{"compound": "Zr3Cd3AgF20", "space_group": "P63/m, hexagonal", "method": "r²SCAN", "formation energy [eV/atom]": -3.22}
{"compound": "Ga6IrCa", "space_group": "P4/mmm, tetragonal", "method": "r²SCAN", "formation energy [eV/atom]": -0.45}
{"compound": "Mo2O13P3", "space_group": "Cc, monoclinic", "method": "r2SCAN+U", "formation energy [eV/atom]": -2.22}
{"compound": "CuAg2SiO4", "space_group": "I-4, tetragonal", "method": "BEEF-vdW", "remark": "doubtful: it includes the strain energy of another functional's geometry", "formation energy [eV/atom]": -1.17}
{"compound": "cerium orthotantalate", "space_group": "P21/c, monoclinic", "method": "r²SCAN", "formation energy [eV/atom]": -3.43}
{"compound": "Ca3BN3", "space_group": "P4/mmm", "method": "r²SCAN", "formation energy [eV/atom]": -1.28}
{"compound": "ZnAuRuZr", "space_group": "I-4m2, tetragonal", "method": "MACE-MPA-0 (machine-learned potential)", "formation energy [eV/atom]": -0.35}
{"compound": "ordered Mg0.6Zn0.4", "space_group": "Immm, orthorhombic", "method": "HSE", "remark": "doubtful: it includes the strain energy of another functional's geometry", "formation energy [eV/atom]": -0.04}
{"compound": "lutetium monosilicate", "space_group": "P21/c, monoclinic", "method": "optB86b-vdW", "remark": "doubtful: it includes the strain energy of another functional's geometry", "formation energy [eV/atom]": -3.53}
{"compound": "NiPtTaO6", "space_group": "P42nm", "method": "r2SCAN+U", "formation energy [eV/atom]": -1.73}
{"compound": "SnPt2TiCa", "space_group": "I-4m2, tetragonal", "method": "PET-OMat-S (machine-learned potential)", "formation energy [eV/atom]": -0.79}
{"compound": "Sc2MgAl5", "space_group": "Amm2", "method": "r²SCAN", "formation energy [eV/atom]": -0.37}
{"compound": "Na4Au2PSb", "space_group": "Amm2", "method": "LDA", "formation energy [eV/atom]": -0.44}
{"compound": "Pd3PtTe4", "space_group": "C2/m", "method": "HSE", "formation energy [eV/atom]": -0.43}
{"compound": "SnTiRh2", "space_group": "I4/mmm, tetragonal", "method": "HSE06+D3", "formation energy [eV/atom]": -1.08}
{"compound": "Cu2Ni12Si7", "space_group": "P-6, hexagonal", "method": "r²SCAN", "formation energy [eV/atom]": -0.44}